With r²SCAN, we obtain for SrY₂Zn₂Bi₄ (P6₃/mmc, #194) a net moment per formula unit of 0.00 μB.

Calculations on BaLaAlO4 (Pnma) with HSE06 yield a net moment per formula unit of 0.00 μB.

Calculations on Pb2FeNbO6 (Fm-3m) with r²SCAN (remark: not the ground state) yield a net moment per formula unit of 5.0 μB.

Calculations on MnHf₃O₄F₆ (Fm-3m, #225) with PBE+U yield a net moment per formula unit of 0.00 μB.